Computed values

Compound  Space group  Method  Remark  ΔE_f [eV per atom]
tetragonal V-Ag-Zn compound VAgZn6  P4/mmm, No. 123  PET-MAD-S 1.6 (machine-learned potential)  doubtful: it relaxed to a cell whose proportions differ from the given one's by over 8%  0.0
cubic strontium calcium fluoride (SrCa2F)  Fd-3m, No. 227  r2SCAN+rVV10  -  -1.5